Formula; Method; Remark; Result
Pd (001) on a monazite-structured LaPO4 (010) substrate; r2SCAN+rVV10; this method failed a lab check: a work of adhesion's change between two substrates; "interfacial work of separation 0.77 J/m²; work of adhesion (capped at twice the metal surface energy) 0.77 J/m²; Young's contact angle 129 °"
cubic GaP (110)/monoclinic HfSe3 (001) interface; r2SCAN+rVV10; -; "interfacial work of separation 0.336 J/m²; shortest interatomic distance across the interface 3.20 Å; dipole-induced potential shift at the interface 0.612 eV"
hexagonal BN (0001)/hexagonal LaBr3 (10-10) interface; r2SCAN+rVV10; -; "interfacial work of separation 0.18 J/m²; shortest interatomic distance across the interface 3.31 Å; dipole-induced potential shift at the interface -0.07 eV"
orthorhombic CaZrO3 (001)/cubic BaZrO3 (110) interface; r2SCAN+rVV10; -; "interfacial work of separation 2.99 J/m²; shortest interatomic distance across the interface 2.09 Å; dipole-induced potential shift at the interface -0.214 eV"
Ru (0001) on a rhombohedral perovskite-structured LaAlO3 (10−14) substrate; r2SCAN+rVV10; this method failed a lab check: a work of adhesion's change between two substrates; "interfacial work of separation 1.47 J/m²; work of adhesion (capped at twice the metal surface energy) 1.47 J/m²; Young's contact angle 123 °"
Aea2 Si2CN4(100) on P63mc CdS(11-20); r2SCAN+rVV10; -; "interfacial work of separation 0.718 J/m²; shortest interatomic distance across the interface 2.18 Å; dipole-induced potential shift at the interface 0.606 eV"
Cmcm ZrSi2(001) on P-3m1 AgScSe2(10-12); r2SCAN+rVV10; this method failed a lab check: work of separation; interfacial work of separation 1.17 J/m²
monoclinic TaON (100)/monoclinic ZrS3 (001) interface; r2SCAN+rVV10; -; "interfacial work of separation 0.308 J/m²; shortest interatomic distance across the interface 2.97 Å; dipole-induced potential shift at the interface 0.166 eV"
cubic InAs (110)/rhombohedral Ba3W2O9 (01-12) interface; r2SCAN+rVV10; -; "interfacial work of separation 0.575 J/m²; shortest interatomic distance across the interface 2.29 Å; dipole-induced potential shift at the interface 1.25 eV"
P42/mnm GeO2(100) on Fm-3m PbSe(100); r2SCAN+rVV10; -; "interfacial work of separation 0.45 J/m²; shortest interatomic distance across the interface 2.75 Å; dipole-induced potential shift at the interface 1.05 eV"
Fm-3m BaO(100) on Pnnm OsSb2(010); r2SCAN+rVV10; -; "interfacial work of separation 0.416 J/m²; shortest interatomic distance across the interface 3.71 Å; dipole-induced potential shift at the interface -1.50 eV"
defect chalcopyrite ZnIn2Se4 (100)/cubic ZnGa2O4 (100) interface; r2SCAN+rVV10; -; "interfacial work of separation 1.17 J/m²; shortest interatomic distance across the interface 1.94 Å"